PET-MAD-S 1.6 (machine-learned potential) run on Cd3Zn2SeSTe3 in #8 finished: cell volume V = 577.9 Å³, number of atoms in the cell = 20, volume per atom = 28.90 Å³
DFT (r2SCAN) run on Co3Fe3O6(BO3)2 in P21/m finished: cell volume V = 404.8 Å³, number of atoms in the cell = 40
DFT (r2SCAN) run on CsTeOF5 in P1 finished: cell volume V = 146.0 Å³, number of atoms in the cell = 8
rVV10 run on TiPH in #216 finished: cell volume V = 173.8 Å³, number of atoms in the cell = 12